When NaLiZrF6 in P312, No. 149 is calculated with PET-OMat-S (machine-learned potential), the cell volume per atom is 13.0 Å3/atom.